Simulation summary

crystal & space group & system & method & result \\
\hline
Ba0.25Sr0.75Cu2O2 & #141 & random mixed crystal & DFT (r2SCAN) & mean first-shell distance R for Ba–O pairs 2.78 angstrom; mean first-shell distance R for Sr–O pairs 2.64 angstrom \\
rhombohedral chromium tin selenide CrSn3Se6 & #146 & - & r2SCAN+rVV10 & μ0M 0.097 T; spin polarisation P(EF) 29 % \\
tetragonal calcium bismuth nitride Ca4Bi2N & #139 & - & r2SCAN+rVV10 & unscreened Drude ħω_p 2.49 eV; lowest principal unscreened plasma frequency 2.19 eV; lowest plasmon energy 1.58 eV; extent of the optically clear region above the plasmon energy 0.00 eV; solar absorptance of an opaque sample 68 %; T_vis of a 10 nm film 88 % \\
orthorhombic copper gold germanide Cu2AuGe & #51 & - & DFT (r2SCAN) & crystallographic density Dx 10.42 g/cm³; ΔE vs. competing phases 29 meV/atom; E_coh 3.78 eV/atom \\